Ba3Sn2P4 (P21/c, No. 14)
functional: r²SCAN+rVV10 shifted to the HSE06 gap
theoretical absorption onset energy minus bandgap: 0.22 eV
E_onset (direct absorption, α = 10/μm): 2.04 eV
589 nm absorption coefficient due to k-conserving transitions: 13 per μm
ideal solar cell efficiency for a 0.5 μm thick absorber with direct absorption only: 24.8 %

RbBe4P3 (P4/mmm, No. 123)
functional: r²SCAN shifted to the HSE06 gap
theoretical absorption onset energy minus bandgap: 0.25 eV
E_onset (direct absorption, α = 10/μm): 3.96 eV
589 nm absorption coefficient due to k-conserving transitions: 3.0 per μm
ideal solar cell efficiency for a 0.5 μm thick absorber with direct absorption only: 23.0 %

PbHoCuSe3 (Pnma, No. 62)
functional: r²SCAN shifted to the HSE06 gap
remark: 4f levels left out
theoretical absorption onset energy minus bandgap: 0.15 eV
E_onset (direct absorption, α = 10/μm): 2.69 eV
589 nm absorption coefficient due to k-conserving transitions: 0.00 per μm
ideal solar cell efficiency for a 0.5 μm thick absorber with direct absorption only: 16.7 %

WMo2S6 (P-6m2, No. 187)
functional: r²SCAN+rVV10 shifted to the HSE06 gap
theoretical absorption onset energy minus bandgap: 0.68 eV
E_onset (direct absorption, α = 10/μm): 2.27 eV
589 nm absorption coefficient due to k-conserving transitions: 0.76 per μm
ideal solar cell efficiency for a 0.5 μm thick absorber with direct absorption only: 13.7 %

BaSbS2F (P-1, No. 2)
functional: r²SCAN+rVV10 shifted to the HSE06 gap
theoretical absorption onset energy minus bandgap: 0.19 eV
E_onset (direct absorption, α = 10/μm): 2.90 eV
589 nm absorption coefficient due to k-conserving transitions: 0.00 per μm
ideal solar cell efficiency for a 0.5 μm thick absorber with direct absorption only: 8.9 %

Ca2Mg2Bi3 (C2/m)
functional: r²SCAN+rVV10 shifted to the HSE06 gap
theoretical absorption onset energy minus bandgap: 0.29 eV
E_onset (direct absorption, α = 10/μm): 1.48 eV
589 nm absorption coefficient due to k-conserving transitions: 18 per μm
ideal solar cell efficiency for a 0.5 μm thick absorber with direct absorption only: 13.2 %

AgBiSBr2 (Cmcm)
functional: r²SCAN+rVV10 shifted to the HSE06 gap
theoretical absorption onset energy minus bandgap: 0.63 eV
E_onset (direct absorption, α = 10/μm): 2.76 eV
589 nm absorption coefficient due to k-conserving transitions: 1.6 per μm
ideal solar cell efficiency for a 0.5 μm thick absorber with direct absorption only: 18.3 %

NiGaO3 (P-1, No. 2)
functional: r²SCAN+U shifted to the HSE06 gap
theoretical absorption onset energy minus bandgap: 0.04 eV
E_onset (direct absorption, α = 10/μm): 2.45 eV
589 nm absorption coefficient due to k-conserving transitions: 0.00 per μm
ideal solar cell efficiency for a 0.5 μm thick absorber with direct absorption only: 18.2 %

Ba6Mo3O14 (P3, No. 143)
functional: r²SCAN+U shifted to the HSE06 gap
theoretical absorption onset energy minus bandgap: 0.03 eV
E_onset (direct absorption, α = 10/μm): 4.25 eV
589 nm absorption coefficient due to k-conserving transitions: 0.00 per μm
ideal solar cell efficiency for a 0.5 μm thick absorber with direct absorption only: 12.2 %

K2Ag2ThS4 (C2/m)
functional: r²SCAN+rVV10 shifted to the HSE06 gap
theoretical absorption onset energy minus bandgap: 0.50 eV
E_onset (direct absorption, α = 10/μm): 3.52 eV
589 nm absorption coefficient due to k-conserving transitions: 0.00 per μm
ideal solar cell efficiency for a 0.5 μm thick absorber with direct absorption only: 6.5 %

Tl5IF4 (C2/m)
functional: r²SCAN shifted to the HSE06 gap+SOC
theoretical absorption onset energy minus bandgap: 0.44 eV
E_onset (direct absorption, α = 10/μm): 3.06 eV
589 nm absorption coefficient due to k-conserving transitions: 0.00 per μm
ideal solar cell efficiency for a 0.5 μm thick absorber with direct absorption only: 9.8 %

Cu3VTe2S2 (Cmm2)
functional: r²SCAN shifted to the HSE06 gap
theoretical absorption onset energy minus bandgap: 0.51 eV
E_onset (direct absorption, α = 10/μm): 2.03 eV
589 nm absorption coefficient due to k-conserving transitions: 20 per μm
ideal solar cell efficiency for a 0.5 μm thick absorber with direct absorption only: 18.2 %